Calculated properties

MoCaO3 in P-1
functional: r2SCAN meta-GGA
net magnetic moment μ: 0.00 μ_B/atom

RbHg2VBr8 in P-1
functional: r2SCAN+rVV10
net magnetic moment μ: 0.00 μ_B/atom

Ti5Cu2O12 in P2/c
functional: r2SCAN+U+rVV10
net magnetic moment μ: 0.00 μ_B/atom

Ba5Sr in Cmmm
functional: r2SCAN meta-GGA
net magnetic moment μ: 0.17 μ_B/atom

hexagonal MnCoGe in P63/mmc
functional: WC
net magnetic moment μ: 1.08 μ_B/atom
expt.: saturation moment per atom = 0.92 μB (Ni2In type, approximate)

Ca2InGa2GeSi2O12F in P21/m
functional: r2SCAN meta-GGA
net magnetic moment μ: 0.00 μ_B/atom

AlBPN in R3m
functional: r2SCAN meta-GGA
net magnetic moment μ: 0.00 μ_B/atom

Ag2PdCl4 in Pbca
functional: r2SCAN+rVV10
net magnetic moment μ: 0.00 μ_B/atom

tavorite-type basic ferric sulfate
functional: r2SCAN+U
net magnetic moment μ: 0.00 μ_B/atom

C12H40As2Mn3N8S8 in P-1
functional: r2SCAN+rVV10
net magnetic moment μ: 0.00 μ_B/atom

TaVFe4 in F-43m
functional: r2SCAN meta-GGA
net magnetic moment μ: 0.94 μ_B/atom

aluminum sulfide (Al2S3) in P-3m1
functional: r2SCAN+rVV10
net magnetic moment μ: 0.00 μ_B/atom